We ran r2SCAN+U+rVV10 on trigonal Mn₄NBr₅ (P-3m1) and found that its unit cell volume is 447.8 Å³ and its number of atoms in the cell is 20.
When trigonal scandia (P-3m1) is calculated with PET-MAD-S 1.6+D3(BJ) (machine-learned potential), the unit cell volume (Z = 1) is 54.48 Å³.
When orthorhombic W₃MoN₄ (Fmm2) is calculated with PBEsol, the unit cell volume is 641.4 Å³, the number of formula units Z is 8 and the volume per atom is 10.02 Å³.
When HfMn2Co4Si (P4/mmm) is calculated with r2SCAN, the unit cell volume is 98.16 Å³ and the number of formula units Z is 1.
When triclinic Os₃C₅O₅Br₇ (P1) is calculated with r2SCAN+rVV10, the unit cell volume (20 atoms) is 446.4 Å³.
When orthorhombic SrCa₃Pd₄Ag₄ (Pmm2) is calculated with r2SCAN, the unit cell volume is 246.5 Å³ and the number of formula units Z is 1.
When orthorhombic Zr₂VCo₃Si₃ (Amm2) is calculated with PET-OMat-S (machine-learned potential), the unit cell volume is 250.2 Å³ and the number of formula units Z is 2.
We ran r2SCAN on rhombohedral Zr₃Ge₂C₂ (R-3m) and found that its unit cell volume (hexagonal axes, Z = 3) is 337.9 Å³.
When rhombohedral CaHgO₂ (R-3m) is calculated with r2SCAN, the unit cell volume (hexagonal axes) is 206.8 Å³ and the number of atoms in the cell is 12.
When TaTi3Si4 (Pmmm) is calculated with r2SCAN, the unit cell volume is 118.4 Å³, the number of formula units Z is 1 and the volume per atom is 14.80 Å³.
When CsAsO2 (P3121) is calculated with HSE06, the unit cell volume (12 atoms) is 277.3 Å³.
When tetragonal GaBP₂ (P-4m2) is calculated with PET-OMAD-S (machine-learned potential), the unit cell volume (Z = 1) is 61.65 Å³.